rhombohedral Cl3 H6 O6 Rb3 Te1 (11-20) surface [R-3c], outermost layer Cl, subsurface 2 Rb, from the bulk band edges by hybrid DFT (HSE06) => surface ionisation energy 7.06 eV
tetragonal Cu1 O1 Se1 Y1 (102) surface [P4/nmm], outermost layer CuO, subsurface Se, from the bulk band edges by hybrid DFT (HSE06) => surface ionisation energy 4.87 eV
CdZnS4 [P21/c], (010) surface by DFT (r2SCAN) => surface ionisation energy 5.37 eV
orthorhombic In1 S2 Se2 Ta2 (100) surface [Imm2], 6.8 Å film by TM => surface ionisation energy 4.38 eV